Q: What does DFT (PBE) give for RuNiSi4 in C2/m, No. 12?
A: The unit-cell volume (24 atoms) is 336.6 Å³.

Task: estimate the MACE-MPA-0+D3(BJ) (machine-learned potential) result for AgBiTa2O7 in P4/mmm, No. 123.
Answer: cell volume (Z = 1) 163.3 Å³